DFT results

With DFT (r2SCAN), we obtain for Ga3AlO6 in Cm, No. 8 a total magnetic moment of 0.00 μB per formula unit.
With r²SCAN+rVV10, we obtain for Cs2TeAt6 in Fm-3m, No. 225 a total magnetic moment of 0.00 μB per formula unit.
With DFT (r2SCAN), we obtain for Ge3WN6 in P-6m2 a total magnetic moment of 0.00 μB per formula unit.
Calculations on FeCo5Pd in R3m, No. 160 with DFT (r2SCAN) (remark: another spin order may be lower) yield a total magnetic moment of 12.11 μB per formula unit.
With DFT-PBE, we obtain for RbSc(SeO3)2 in P6_3mc, No. 186 a total magnetic moment of 0.00 μB per formula unit.
With DFT (r2SCAN), we obtain for antifluorite Na2S a total magnetic moment of 0.00 μB per formula unit.
With r²SCANh, we obtain for NaCa6Ni3O12 in C2 a total magnetic moment of 0.00 μB per formula unit.